DFT results

formula; space group; system; method; remark; result
theta-aluminium oxide; -; p-type carriers; r²SCAN + SOC; -; "maximum S²σ/τ at room temperature 9.3 ×10¹⁰ W/(m K² s); maximum S²σ/τ at 600 K 24 ×10¹⁰ W/(m K² s); maximum S²σ/τ at 900 K 33 ×10¹⁰ W/(m K² s)"
Al2Ge4Sr3; C2/m, #12; p-type carriers; r²SCAN + SOC; The undoped crystal's own electrons and holes change the coefficient by 10 μV/K or more up to 10¹⁹ per cm³ at 300 K, up to 10²⁰ at 600 K and up to 10²⁰ at 900 K, and the second set's often at heavier doping and lower temperature too. Those values, of which some even have their sign reversed, hang on the overlap, and on giving electrons and holes the same relaxation time. r2SCAN can close a real gap. HSE06 gives these bands no gap; "maximum S²σ/τ at room temperature 6.0 ×10¹⁰ W/(m K² s); maximum S²σ/τ at 600 K 17 ×10¹⁰ W/(m K² s); maximum S²σ/τ at 900 K 29 ×10¹⁰ W/(m K² s)"
ε-InSe; P-6m2; electrons; HSE06 + SOC; -; "maximum S²σ/τ at room temperature 1.4 ×10¹⁰ W/(m K² s); maximum S²σ/τ at 600 K 3.8 ×10¹⁰ W/(m K² s)"
AgGaMg2Te4; I-42m, #121; p-type carriers; r²SCAN + SOC; -; "maximum S²σ/τ at room temperature 7.0 ×10¹⁰ W/(m K² s); maximum S²σ/τ at 600 K 19 ×10¹⁰ W/(m K² s); maximum S²σ/τ at 900 K 29 ×10¹⁰ W/(m K² s)"
Ag3CuIn4Te8; P-4; holes; r²SCAN + SOC; The undoped crystal's own electrons and holes change the coefficient by 10 μV/K or more up to 10¹⁸ per cm³ at 600 K and up to 10¹⁹ at 900 K, and the second set's often at heavier doping and lower temperature too. Those values, of which some even have their sign reversed, hang on the gap, and on giving electrons and holes the same relaxation time. r2SCAN usually makes a gap too narrow. HSE06 gives these bands a gap of 0.77 eV; "maximum S²σ/τ at room temperature 5.2 ×10¹⁰ W/(m K² s); maximum S²σ/τ at 600 K 14 ×10¹⁰ W/(m K² s); maximum S²σ/τ at 900 K 23 ×10¹⁰ W/(m K² s)"
orthorhombic strontium cerate; -; n-type carriers; r²SCAN + SOC; The electrons are so heavy that they may hop rather than move in bands, which the calculation assumes; "maximum S²σ/τ at room temperature 1.3 ×10¹⁰ W/(m K² s); maximum S²σ/τ at 600 K 1.6 ×10¹⁰ W/(m K² s); maximum S²σ/τ at 900 K 2.4 ×10¹⁰ W/(m K² s)"
cuprous nitride; Pm-3m, #221; n-type carriers; HSE06 + SOC; -; "maximum S²σ/τ at room temperature 11 ×10¹⁰ W/(m K² s); maximum S²σ/τ at 600 K 30 ×10¹⁰ W/(m K² s); maximum S²σ/τ at 900 K 54 ×10¹⁰ W/(m K² s)"
Zn3(AsO4)2·4H2O; P-1, #2; n-type carriers; HSE06 + SOC; -; "maximum S²σ/τ at room temperature 2.7 ×10¹⁰ W/(m K² s); maximum S²σ/τ at 600 K 7.6 ×10¹⁰ W/(m K² s); maximum S²σ/τ at 900 K 14 ×10¹⁰ W/(m K² s)"
Li2Nb4O11; C2/m; holes; r²SCAN + SOC; The holes are so heavy that they may hop rather than move in bands, which the calculation assumes; "maximum S²σ/τ at room temperature 8.3 ×10¹⁰ W/(m K² s); maximum S²σ/τ at 600 K 11 ×10¹⁰ W/(m K² s); maximum S²σ/τ at 900 K 15 ×10¹⁰ W/(m K² s)"
As2P6Sr5; C2/m, #12; p-type carriers; HSE06 + SOC; -; "maximum S²σ/τ at room temperature 8.8 ×10¹⁰ W/(m K² s); maximum S²σ/τ at 600 K 23 ×10¹⁰ W/(m K² s); maximum S²σ/τ at 900 K 31 ×10¹⁰ W/(m K² s)"
FH3KO4P; P21/c, #14; n-type carriers; HSE06 + SOC; -; "maximum S²σ/τ at room temperature 3.0 ×10¹⁰ W/(m K² s); maximum S²σ/τ at 600 K 8.5 ×10¹⁰ W/(m K² s); maximum S²σ/τ at 900 K 16 ×10¹⁰ W/(m K² s)"
strontium hexafluorogermanate; R-3, #148; p-type carriers; r²SCAN + SOC; The holes are so heavy that they may hop rather than move in bands, which the calculation assumes; "maximum S²σ/τ at room temperature 9.8 ×10¹⁰ W/(m K² s); maximum S²σ/τ at 600 K 8.4 ×10¹⁰ W/(m K² s); maximum S²σ/τ at 900 K 7.3 ×10¹⁰ W/(m K² s)"
Li2SeO4·H2O; P21, #4; p-type carriers; r²SCAN + SOC; The holes are so heavy that they may hop rather than move in bands, which the calculation assumes; "maximum S²σ/τ at room temperature 5.7 ×10¹⁰ W/(m K² s); maximum S²σ/τ at 600 K 5.0 ×10¹⁰ W/(m K² s); maximum S²σ/τ at 900 K 5.4 ×10¹⁰ W/(m K² s)"
BiCFO3; P-62m, #189; p-type carriers; r²SCAN + SOC; -; "maximum S²σ/τ at room temperature 24 ×10¹⁰ W/(m K² s); maximum S²σ/τ at 600 K 35 ×10¹⁰ W/(m K² s); maximum S²σ/τ at 900 K 37 ×10¹⁰ W/(m K² s)"
Cu2MgRh4S8; R-3m, #166; p-type carriers; r²SCAN + SOC; The undoped crystal's own electrons and holes change the coefficient by 10 μV/K or more up to 10¹⁸ per cm³ at 300 K, up to 10²⁰ at 600 K and up to 10²¹ at 900 K, and the second set's often at heavier doping and lower temperature too. Those values, of which some even have their sign reversed, hang on the gap, and on giving electrons and holes the same relaxation time. r2SCAN usually makes a gap too narrow. HSE06 gives these bands a gap of 0.98 eV; "maximum S²σ/τ at room temperature 21 ×10¹⁰ W/(m K² s); maximum S²σ/τ at 600 K 30 ×10¹⁰ W/(m K² s); maximum S²σ/τ at 900 K 32 ×10¹⁰ W/(m K² s)"
LiH2C5O4; P-1, #2; n-type carriers; r²SCAN + SOC; The electrons are so heavy that they may hop rather than move in bands, which the calculation assumes; "maximum S²σ/τ at room temperature 5.8 ×10¹⁰ W/(m K² s); maximum S²σ/τ at 600 K 4.1 ×10¹⁰ W/(m K² s); maximum S²σ/τ at 900 K 2.9 ×10¹⁰ W/(m K² s)"
AgCa2ScTe4; P2/m, #10; p-type carriers; r²SCAN + SOC; The undoped crystal's own electrons and holes change the coefficient by 10 μV/K or more up to 10¹⁹ per cm³ at 600 K and up to 10²⁰ at 900 K, and the second set's often at heavier doping and lower temperature too. Those values, of which some even have their sign reversed, hang on the gap, and on giving electrons and holes the same relaxation time. r2SCAN usually makes a gap too narrow. HSE06 gives these bands a gap of 0.77 eV; "maximum S²σ/τ at room temperature 4.2 ×10¹⁰ W/(m K² s); maximum S²σ/τ at 600 K 12 ×10¹⁰ W/(m K² s); maximum S²σ/τ at 900 K 21 ×10¹⁰ W/(m K² s)"
In2AlAs3; I-4m2; electrons; HSE06 + SOC; -; "maximum S²σ/τ at room temperature 1.0 ×10¹⁰ W/(m K² s); maximum S²σ/τ at 600 K 2.8 ×10¹⁰ W/(m K² s); maximum S²σ/τ at 900 K 6.8 ×10¹⁰ W/(m K² s)"
Ba2InO3F; P4/nmm; electrons; HSE06 + SOC; -; peak thermoelectric power factor per relaxation time at 600 K for a thermopower magnitude of 100 μV/K or more 7.9 ×10¹⁰ W/(m K² s)
BaCuP3Si2; P21/m, #11; n-type carriers; r²SCAN + SOC; The undoped crystal's own electrons and holes change the coefficient by 10 μV/K or more up to 10¹⁸ per cm³ at 900 K, and the second set's often at heavier doping and lower temperature too. Those values hang on the gap, and on giving electrons and holes the same relaxation time. r2SCAN usually makes a gap too narrow. HSE06 gives these bands a gap of 1.13 eV; "maximum S²σ/τ at room temperature 3.8 ×10¹⁰ W/(m K² s); maximum S²σ/τ at 600 K 9.4 ×10¹⁰ W/(m K² s); maximum S²σ/τ at 900 K 16 ×10¹⁰ W/(m K² s)"
BiGaO3; R3c; holes; r²SCAN + SOC; -; "maximum S²σ/τ at room temperature 37 ×10¹⁰ W/(m K² s); maximum S²σ/τ at 600 K 59 ×10¹⁰ W/(m K² s); maximum S²σ/τ at 900 K 62 ×10¹⁰ W/(m K² s)"
Cu2GeS2Se2Zn; Pmn21, #31; p-type carriers; HSE06 + SOC; -; "peak thermoelectric power factor per relaxation time at room temperature for a thermopower magnitude of 100 μV/K or more 4.0 ×10¹⁰ W/(m K² s); peak thermoelectric power factor per relaxation time at 600 K for a thermopower magnitude of 100 μV/K or more 21 ×10¹⁰ W/(m K² s)"
KSeO2F; P21/m; electrons; HSE06 + SOC; -; "maximum S²σ/τ at room temperature 20 ×10¹⁰ W/(m K² s); maximum S²σ/τ at 600 K 53 ×10¹⁰ W/(m K² s); maximum S²σ/τ at 900 K 75 ×10¹⁰ W/(m K² s)"
O8SeTe3; P-1, #2; p-type carriers; HSE06 + SOC; -; "maximum S²σ/τ at room temperature 9.6 ×10¹⁰ W/(m K² s); maximum S²σ/τ at 600 K 14 ×10¹⁰ W/(m K² s); maximum S²σ/τ at 900 K 16 ×10¹⁰ W/(m K² s)"
BeTe2Zn; Pmn21, #31; p-type carriers; HSE06 + SOC; -; "maximum S²σ/τ at room temperature 3.6 ×10¹⁰ W/(m K² s); maximum S²σ/τ at 600 K 13 ×10¹⁰ W/(m K² s); maximum S²σ/τ at 900 K 24 ×10¹⁰ W/(m K² s)"
bismuth telluride iodide; P3m1, #156; p-type carriers; r²SCAN + SOC; The undoped crystal's own electrons and holes change the coefficient by 10 μV/K or more up to 10¹⁹ per cm³ at 600 K and up to 10¹⁹ at 900 K, and the second set's often at heavier doping and lower temperature too. Those values, of which some even have their sign reversed, hang on the gap, and on giving electrons and holes the same relaxation time. r2SCAN usually makes a gap too narrow. HSE06 gives these bands a gap of 0.44 eV; "maximum S²σ/τ at room temperature 7.9 ×10¹⁰ W/(m K² s); maximum S²σ/τ at 600 K 23 ×10¹⁰ W/(m K² s); maximum S²σ/τ at 900 K 42 ×10¹⁰ W/(m K² s)"
B2CaRh2; Fddd, #70; n-type carriers; HSE06 + SOC; -; "maximum S²σ/τ at room temperature 0.0011 ×10¹⁰ W/(m K² s); maximum S²σ/τ at 600 K 0.19 ×10¹⁰ W/(m K² s); maximum S²σ/τ at 900 K 0.76 ×10¹⁰ W/(m K² s)"
BaF4H2O2Te; Pmn21, #31; n-type carriers; r²SCAN + SOC; The electrons are so heavy that they may hop rather than move in bands, which the calculation assumes; "maximum S²σ/τ at room temperature 14 ×10¹⁰ W/(m K² s); maximum S²σ/τ at 600 K 18 ×10¹⁰ W/(m K² s); maximum S²σ/τ at 900 K 18 ×10¹⁰ W/(m K² s)"
Ba3Ge6O12N2; P-3; electrons; r²SCAN + SOC; -; "maximum S²σ/τ at room temperature 2.6 ×10¹⁰ W/(m K² s); maximum S²σ/τ at 600 K 7.3 ×10¹⁰ W/(m K² s); maximum S²σ/τ at 900 K 13 ×10¹⁰ W/(m K² s)"
Se2SmTl; R-3m, #166; p-type carriers; HSE06 hybrid DFT; -; "maximum S²σ/τ at room temperature 2.2 ×10¹⁰ W/(m K² s); maximum S²σ/τ at 600 K 6.2 ×10¹⁰ W/(m K² s); maximum S²σ/τ at 900 K 11 ×10¹⁰ W/(m K² s)"
B2CaGeO6; R-3, #148; n-type carriers; r²SCAN + SOC; -; "maximum S²σ/τ at room temperature 8.7 ×10¹⁰ W/(m K² s); maximum S²σ/τ at 600 K 20 ×10¹⁰ W/(m K² s); maximum S²σ/τ at 900 K 30 ×10¹⁰ W/(m K² s)"
GaMg2N4P; Pmn21, #31; n-type carriers; HSE06 + SOC; -; "maximum S²σ/τ at room temperature 2.5 ×10¹⁰ W/(m K² s); maximum S²σ/τ at 600 K 6.8 ×10¹⁰ W/(m K² s); maximum S²σ/τ at 900 K 12 ×10¹⁰ W/(m K² s)"